- TiSc2MnO6 (R3): r²SCAN+U energy above the hull (EAH) 30 meV/atom, calculated density 4.24 g/cm3
- C10H2F6 (P21/c): r²SCAN+rVV10 energy above the hull (EAH) 301 meV/atom, E_coh 5.48 eV atom⁻¹, calculated density 2.07 g/cm3
- Rb2GaPuBr6 (P21/c): r²SCAN+U energy above the hull (EAH) 55 meV/atom, calculated density 4.28 g/cm3
- MoSrBa2O6 (I4/m): DFT (r2SCAN) energy above the hull (EAH) 0.0 meV/atom, E_coh 5.72 eV atom⁻¹, calculated density 5.85 g/cm3
- cubic ZrSrO3: DFT (r2SCAN) energy above the hull (EAH) 51 meV/atom, E_coh 6.74 eV atom⁻¹, calculated density 5.28 g/cm3 [lab value: density = 5.48 g/cm³ (cubic, theoretical (X-ray) density)]
- Ca2AuAs (Fm-3m): DFT (r2SCAN) energy above the hull (EAH) 57 meV/atom, E_coh 3.71 eV atom⁻¹, calculated density 6.20 g/cm3, ΔEf with SOC -1.079 eV atom⁻¹
- OsCuLaSrO6 (P1): DFT (r2SCAN) energy above the hull (EAH) 16 meV/atom, E_coh 5.67 eV atom⁻¹, calculated density 7.70 g/cm3, ΔEf with SOC -2.190 eV atom⁻¹
- WLa2Te6O18 (P3c1): r²SCAN+rVV10 energy above the hull (EAH) 3 meV/atom, E_coh 4.96 eV atom⁻¹, calculated density 6.25 g/cm3, ΔEf with SOC -1.868 eV atom⁻¹